| Formula | Symmetry | Case | Theory | Remark | Result |
|---|---|---|---|---|---|
| In3AlP3As | Cm | +2.4% biaxial strain in the (010) plane | DFT (r2SCAN) | - | directional harmonic mean hole mass ⟨1/m_h*⟩⁻¹ 0.190 m_e; strain energy 12.39 meV atom⁻¹; average in-plane normal stress (+ tensile, − compressive) 3.245 GPa |
| TlHgCsCl6 | P312 | +2% uniaxial strain along [11-20] | DFT (r2SCAN) | doubtful | directional harmonic mean hole mass ⟨1/m_h*⟩⁻¹ 8.192 m_e |